First-principles data

ScGaN2 [C2/m] by GGA-PBEsol → volume of the conventional unit cell (8 atoms) 82.12 Å³
YScO₃ [Pmn2₁] by GGA-PBEsol → volume of the conventional unit cell (20 atoms) 228.6 Å³